Simulation summary

Pt3O8 in R-3 by HSE06 -> unit cell volume (hexagonal axes) 344.1 Å³, number of atoms in the cell 33
Ga2Cu2ZrSc in P-6m2 by HSE06 -> unit cell volume (6 atoms) 100.5 Å³, volume per atom 16.76 Å³
Ir2AlSi2 in P-3m1 by r²SCAN+rVV10 -> unit cell volume (5 atoms) 72.85 Å³
AlNbHfC in P-3m1 by PBE -> unit cell volume (8 atoms) 125.5 Å³